First-principles data

1. monoclinic HfO2 in P21/c, N on O's site next to Si on Hf's site: HSE06 hybrid DFT (remark: the host may rearrange around N_O(+3)) E_bind for N_O (q = +3) + Si_Hf (q = 0) ⇌ (N_O-Si_Hf) (q = +3) (energy released on pairing) 2.82 eV
2. ordered Hf0.5Zr0.5O2 in Pc, tungsten–strontium complex (W_Hf–Sr_Hf), an ordered alloy: HSE06 hybrid DFT (remark: the host may rearrange around Sr_Hf–W_Hf(+3); the host may rearrange around Sr_Hf(+1)) E_bind for Sr_Hf (q = +1) + W_Hf (q = +2) ⇌ (Sr_Hf-W_Hf) (q = +3) (energy released on pairing) 0.20 eV
3. w-AlN, nitrogen–silicon complex (N_i–Si_Al): r2SCAN meta-GGA (remark: the host may rearrange around Si_Al–N_i(-2)) E_bind for Si_Al (q = +1) + N_i (q = -3) ⇌ (Si_Al-N_i) (q = -2) (energy released on pairing) 2.02 eV
4. wurtzite GaN, beryllium–arsenic complex (Be_i–As_N): HSE06 hybrid DFT (remark: the host may rearrange around As_N–Be_i(0)) E_bind for As_N (q = 0) + Be_i (q = +2) + 2 e⁻ ⇌ (As_N-Be_i) (q = 0) (energy released on pairing) 0.43 eV